DFT results

BSE on r2SCAN run on Y3CuSiS7 (P63) finished: linear dichroism at the S 1s absorption edge = 0.02 Mb, energy of the first S K-edge peak below the conduction band minimum (BSE) = -2.1 eV